compound, space group, functional, remark, result
trigonal ReS₃TeW, P3m1, PBE+D3(BJ), -, magnetic moment 0.28 μB per formula unit
orthorhombic B₂NbNi₂, Pmmn, DFT-r2SCAN, the magnetic order is undecided, net moment 0.00 μB/formula unit
YB4, P4/mbm, DFT-r2SCAN, -, net moment m per formula unit 0.00 Bohr magnetons
tetragonal Co₄CuMo, I422, DFT-r2SCAN, another spin order may be lower, M_tot 5.66 μB per formula unit
orthorhombic NbPSe, Immm, DFT-PBE, -, magnetic moment 0.00 μB/formula unit
monoclinic Ag₂NpS₄Tl₂, C2/m, DFT-r2SCAN, -, total spin moment 3.00 μB per formula unit
monoclinic Bi₂LiO₆Sb, P2/c, DFT-HSE06, -, total magnetic moment 0.00 μB/formula unit
Mo2O3, R-3c, DFT-HSE06, -, total magnetic moment 0.00 μB/formula unit